First-principles data

Within WC, tetragonal Ru-Co-Al compound Ru$_2$CoAl$_4$ in #123 is found to have a unit cell volume (7 atoms) of 99.49 Å³.